Simulation summary

We ran DFT (PBEsol) on orthorhombic CuLa [Cmcm] and found that its unit cell volume is 188.5 Å³ and its number of atoms in the cell is 8.
We ran DFT (PBEsol) on PbGeS2O8 [R-3m] and found that its unit cell volume (hexagonal axes, Z = 3) is 442.6 Å³.
We ran rigid-ion Morse (force field) on tetragonal Al2MgO4 [I4/mmm] and found that its unit cell volume is 137.0 Å³, its number of formula units Z is 2 and its volume per atom is 9.784 Å³.
We ran PET-OMAD-S (machine-learned potential) on In6P5As [C222] and found that its unit cell volume is 620.6 Å³, its number of atoms in the cell is 24 and its volume per atom is 25.86 Å³.
When trigonal Ta11HfC6 [P-3m1] is calculated with DFT (r2SCAN), the unit cell volume (Z = 2) is 502.9 Å³.
When tetragonal AgTaHf [P4/nmm] is calculated with optB88-vdW, the unit cell volume (6 atoms) is 113.7 Å³.
We ran PET-OMat-S (machine-learned potential) on Ba2FeVO6 [Pmm2] and found that its unit cell volume is 134.2 Å³ and its number of atoms in the cell is 10.
We ran rVV10 on YGa2 [P6/mmm] and found that its unit cell volume (Z = 1) is 64.17 Å³ and its volume per atom is 21.39 Å³.
We ran DFT (r2SCAN) on monoclinic NiCuAgO4 [P2/m] and found that its unit cell volume (7 atoms) is 86.24 Å³.
We ran DFT (PBEsol) on hexagonal HgMgO2 [P6_3/mmc] and found that its unit cell volume is 106.7 Å³ and its number of formula units Z is 2.
When monoclinic WMnSiS6 [Pc] is calculated with r2SCAN+rVV10, the unit cell volume is 828.0 Å³ and the number of formula units Z is 4.
When hexagonal Sn3La5C [P6_3/mcm] is calculated with DFT (r2SCAN), the unit cell volume is 550.3 Å³ and the number of formula units Z is 2.
We ran PET-MAD-S 1.6 (machine-learned potential) on Zr4N3 [I4/mmm] and found that its unit cell volume is 194.6 Å³ and its number of atoms in the cell is 14.
When Sb2Ge2O7 [C2/m] is calculated with DFT (r2SCAN), the unit cell volume (Z = 2) is 292.2 Å³ and the volume per atom is 13.28 Å³.
When hexagonal SiGe [P-6m2] is calculated with hybrid DFT (HSE06), the unit cell volume is 171.0 Å³ and the number of formula units Z is 4.
We ran MEAM (force field) on tetragonal NiFe4Mn4 [I4/mmm] and found that its unit cell volume is 214.4 Å³ and its number of atoms in the cell is 18.